formula & symmetry & system & functional & magnetic ions' share of the states at the poorer edge of the gap by DMFT, taken as 0 if there is no gap or a wide band sets it [%] \\
\hline
wolframite-type FeMoO₄ & - & double counting: following, kelvin: 600 & PBEsol+DMFT at 600 K & 13 \\
NaMn2As2 & I4/mmm & double counting: fixed, kelvin: 600 & PBEsol+DMFT at 600 K with a fixed double counting & 0.0 \\